Simulation summary

FeCo2Ni5 [P2/m]
functional: DFT-PBEsol
incompressibility: 230 GPa

monoclinic Sr2In2O5 [C2/m]
functional: DFT (r2SCAN)
∂E_g/∂p: 46.0 meV/GPa
calculated hydrostatic deformation potential of the gap (dE_g/dlnV): -5.70 eV
calculated derivative of the smallest direct gap with respect to ln V: -6.03 eV
B: 124 GPa